First-principles data

crystal; symmetry; method; rms vibrational amplitude of actinium along a single axis at T = 298 K [Å]; rms vibrational amplitude of hydrogen along a single axis at T = 298 K [Å]; rms vibrational amplitude of iodine along a single axis at T = 298 K [Å]; rms vibrational amplitude of chlorine along a single axis at T = 298 K [Å]
rhombohedral AcHICl; R3m; r2SCAN+rVV10; 0.110; 0.170; 0.129; 0.130